DFT results

Formula	Symmetry	System	Functional	Remark	E_f [eV/atom]
Mg6S2Te3Se	P1	-	r2SCAN	-	-1.30
Na₂Pb₃US₆	#12	-	r2SCAN+rVV10	-	-1.17
orthorhombic CsPbBr₃	#62	-	rVV10	it relaxed far from the starting structure	-1.32
Pt₃Ag₂Cu	#164	-	WC	-	-0.07
In₂SiS	#166	-	r2SCAN+SOC	-	-0.10
Ba₂RhAs	#38	-	r2SCAN+rVV10	-	-0.83
Ba₂Ca₂BiSbN	#107	-	r2SCAN+rVV10	-	-1.18
Li2CdSiSe3Te	Cm	-	r2SCAN+D3(BJ)	doubtful: it includes the strain energy of another functional's geometry	-0.86
CoNi₃S₄	#215	-	PET-OMat-S (machine-learned potential)	-	-0.36
ordered PbHf₀.₅Ti₀.₅O₃	#225	-	MS1	doubtful: it includes the strain energy of another functional's geometry	-2.48
HgₓTi₁₋ₓSe (x = 0.933)	#216	random solid solution	r2SCAN+rVV10	-	-0.28
Ga₃P₂Sb	#8	-	r2SCAN	-	-0.35
Ca₃PCl₃ perovskite	-	-	vdW-DF2	-	-2.41
Sc₃AsTe₃	#176	-	r2SCAN+rVV10	-	-1.41
In₄Pd₄BiSb₃	#215	-	r2SCAN	-	-0.37
Zr4AgIn3	I4/mmm	-	r2SCAN	-	-0.33